Simulation summary

Task: estimate the HSE06 result for CuTaO₃ [C2/m].
Answer: lattice constant a 9.566 Å, lattice constant b 8.562 Å, lattice constant c 6.904 Å and β of the conventional cell 87.77 °